TiZr5N6 (P4/mmm, no. 123) by HSE03+SOC => volume of the unit cell (Z = 1) 138.4 Å³
PbBrI (R3m, no. 160) by r²SCAN+rVV10 => volume of the unit cell (hexagonal axes) 348.3 Å³, number of formula units Z 3
delta-TiN by LDA => volume of the unit cell (8 atoms) 72.85 Å³
RbTlO (C2/m, no. 12) by r²SCAN+rVV10 => volume of the unit cell (Z = 4) 297.7 Å³
RhAl3 (Pm-3n, no. 223) by TPSS => volume of the unit cell 116.8 Å³, number of atoms in the cell 8
Mg3Zn3PdO8 (R-3m, no. 166) by r²SCAN => volume of the unit cell (hexagonal axes, Z = 3) 457.6 Å³
CaSc3 (P-6m2, no. 187) by AM05 => volume of the unit cell 107.7 Å³, number of formula units Z 1
MnP-type WP (Pnma) by PET-MAD-S 1.6 (machine-learned potential) => volume of the unit cell (Z = 4) 116.3 Å³
spinel CdAl2O4 by MACE-MPA-0 (machine-learned potential) => volume of the unit cell 604.4 Å³, number of atoms in the cell 56, volume per atom 10.79 Å³
Li2NiGa2 (R3m) by r²SCAN => volume of the unit cell (hexagonal axes, Z = 3) 193.8 Å³, volume per atom 12.92 Å³
CdSnO2 (P21/m, no. 11) by r²SCAN => volume of the unit cell (8 atoms) 137.3 Å³, volume per atom 17.17 Å³
Sn4BiAs2 (C2/m) by r²SCAN => volume of the unit cell (14 atoms) 382.5 Å³, volume per atom 27.32 Å³